Computed values

At the r2SCAN+rVV10 with HSE06 band edges level, N on Si's site in Al2SiTe (space group I-42d) (remark: further charges may be stable) shows a 0–0 transition energy for hole capture starting from charge state -1 of 1.27 eV, a reorganisation energy λ for hole capture by a centre of charge -1 of 0.41 eV, an average phonon energy for hole capture in charge state -1 of 34 meV, a lower-bound estimate of the Huang–Rhys parameter S for hole trapping in charge state -1 of 12.1, a classical activation energy for non-radiative capture of a hole by the defect with charge -1 of 0.45 eV and a luminescence band maximum for radiative capture of a hole by the defect with charge -1 of 0.86 eV. At the r2SCAN+rVV10 level, Cs₃AcU₂S₉ (space group P3̄m1) shows an energy separation between the two highest valence bands of 0.00 eV. At the GGA-PBEsol level, Sr₂PdAuN (space group P4/mmm) (remark: doubtful) shows an orientationally averaged unscreened plasma frequency of 2.239 eV, a bare c-axis plasma frequency ω_p,c of 3.037 eV and a ρ_0 × λ (∥ c) of 22.77 10⁻¹⁶ Ω m². According to r²SCAN, Sc6ZrAl (space group Cmmm) has an elastic stiffness C11 of 67.6 GPa, an elastic stiffness C12 of 56.2 GPa, an elastic stiffness C13 of 59.1 GPa, an elastic stiffness C22 of 101 GPa, an elastic stiffness C23 of 26.9 GPa and an elastic stiffness C33 of 107 GPa. At the r2SCAN+rVV10 level, Ba₆Au₂I₃Br (space group C2/m) shows an EFG tensor eigenvalue V_zz for Br of 3.23 ×10²¹ V/m², a η of the EFG at Br of 0.05, an absolute value of eQV_zz/h at the bromine nucleus of 24.1 MHz and a highest-frequency Br NQR line of 12.1 MHz. According to GGA-PBEsol, Sc₂CoIn (space group Cmmm) has a density of states within about 0.4 eV of the Fermi energy of 0.608 states/eV per atom, a spin polarisation in the vicinity of the Fermi level of 2.08 % and a maximum atom-resolved spin moment of 0.632 μB. According to GLLB-SC, Tl₂HfBr₂I₄ (space group C2/m) has a hole eff. mass (directional harmonic avg.) of 1.255 m_e. At the r²SCAN level, Sr₃C₃Te (space group P6̄m2) shows an effective mass of electrons in the (001) plane of 1.9 m_e and an electron effective mass along the c axis of 0.61 m_e. According to r²SCAN, Ca₄TbO(BO₃)₃ (space group Cm) has a NLO coefficient d_powder of 1.48 pm/V, a largest nonlinear optical coefficient d with fundamental and second harmonic polarised in the same direction of 2.20 pm/V and a Miller's delta of 0.176 pm/V. According to r²SCAN, MnCu3Zn4 (space group Pmma) has a 3d orbital population per Mn atom (occupied states) of 5.8, an occupied Mn 3d band center relative to the Fermi level of -3.16 eV, a 3d orbital population per Cu atom (occupied states) of 9.8, an occupied Cu 3d band center relative to the Fermi level of -3.42 eV, a 3d orbital population per Zn atom (occupied states) of 10 and an occupied Zn 3d band center relative to the Fermi level of -7.78 eV. According to r2SCAN and HSE06, PdPtTeO6 (space group P-31c) has a strongest IR peak position of 534 cm^-1, an intensity of the strongest IR band of 2526 km/mol, a summed IR intensity ΣI_IR of 4785 km/mol and a highest LO frequency of the IR-active modes of 666 cm^-1. According to optB86b-vdW, Si₂Se (space group Cmcm) (external pressure of 2 GPa) has a density of states within about 0.2 eV of the Fermi energy of 0.040 states/eV per atom. At the r2SCAN with the coupling to phonons level, La₃SnN (space group Pm3̄m) shows a linear specific heat coefficient at the r2SCAN level of 11.88 mJ/(mol K²). At the r2SCAN+U+rVV10 shifted to the HSE06 gap level, Tl₃AgMn₂Cl₈ (space group P3̄m1) shows a refractive index perpendicular to the c axis at 589 nm of 1.90 and a n_c(589 nm) of 2.02. According to r2SCAN+rVV10, the (110) surface of Sn5S6 (space group C2/m) (ending in S over Sn and S) has an outward relaxation of surface S atoms relative to the slab center of -0.31 angstrom. At the r2SCAN+rVV10 level, SrIn₂SnBi₂ (space group Pmc2₁) shows a first-neighbor distance r(Sn–Bi) of 3.01 angstrom, a first-neighbor distance r(In–Bi) of 3.07 angstrom, a smallest indium–indium separation d_min of 3.30 angstrom and a first-neighbor distance r(Sr–Bi) of 3.38 angstrom. According to r2SCAN+rVV10, TiN(001)/baddeleyite-type HfO₂(111) (remark: this method failed a lab check: a work of adhesion's change between two substrates) has a W_sep of 0.82 J m-2, a work of adhesion W_ad (at most 2γ_metal) of 0.82 J m-2 and a Young contact angle θ_Y of 123 degrees. At the r²SCAN level, EuNi₂Ga₃ (space group Cmcm) shows a B_0 of 100 GPa. At the MACE-MPA-0 (machine-learned potential) level, MnGaNO (space group Pca2₁) (remark: not the ground state) shows a wavenumber of the lowest-lying optical phonon at the Brillouin zone centre (negative if imaginary) of 100.6 cm^-1. According to r²SCAN, Ba₂Au₆GaGe (space group Immm) has a 4p orbital population per Ga atom (occupied states) of 2.9, an occupied Ga 4p band center relative to the Fermi level of -3.45 eV, a 4s orbital population per Ge atom (occupied states) of 1.6, an occupied Ge 4s band center relative to the Fermi level of -9.55 eV, a 4p orbital population per Ge atom (occupied states) of 3.4 and an occupied Ge 4p band center relative to the Fermi level of -3.96 eV. At the GGA-PBEsol level, ScCdNi₄ (space group F4̄3m) shows a wavenumber of the lowest-lying optical phonon at the Brillouin zone centre (negative if imaginary) of 132.0 cm^-1. At the r2SCAN+rVV10 with HSE06 band edges level, R-3m NaHoS2(10-14) on Pnma La2TiO5(010) (remark: 4f levels left out) shows a VBO (NaHoS₂ − La₂TiO₅) of 1.90 eV and a CBO (NaHoS₂ − La₂TiO₅) of -0.0849 eV. At the GGA-PBEsol level, In₂GaAlSe₄ (space group I4̄) shows a formation energy per atom of -0.5 eV/atom. At the r²SCAN level, In₂S₃ (space group R3̄c) shows an averaged LO-phonon energy E_LO of 35 meV. According to r2SCAN+U, Ca2CrHfO6 (space group P21/c) has a valence band effective density of states N_v at 300 K of 6.5e+20 cm^-3, a splitting between the top valence band and the next same-spin band of 0.00 eV and an energy offset to the valence-band maximum of the other spin channel of 0.78 eV. According to r²SCAN, Y₄Ge (space group P2₁/c) (remark: the magnetic order is undecided) has a total magnetic moment per atom of 0.4 μB per atom. According to HSE, the (010) Sc₆SeS₅ surface (space group C2/m) (16.5 Å slab) has a calculated band gap of 0.0 eV. According to r2SCAN+rVV10, C₂₈H₂₂Cl₂CuN₆O₂S₂ (space group P1̄) has an average atomic basin volume of chlorine from Bader analysis of 33.3 Å^3. According to HSE, MoIr₇ (space group Fm3̄m) has a wavenumber of the lowest-lying optical phonon at the Brillouin zone centre (negative if imaginary) of 97.51 cm^-1. At the r2SCAN+U level, Ca₂CrTaO₆ (space group P2₁/m) shows an effective mass of electrons of 0.99 m_e. According to HSE06+D3(BJ), AlHBrI (space group P-3m1) has a formation energy per atom of -0.4 eV/atom. According to r²SCAN, Ca2Ni2Ga (space group C2/c) has an elastic stiffness C44 of 28.8 GPa, an elastic stiffness C55 of 40.5 GPa, an elastic stiffness C66 of 29.5 GPa, an elastic stiffness C15 of -10.4 GPa, an elastic stiffness C25 of 3.1 GPa and an elastic stiffness C35 of -8.7 GPa.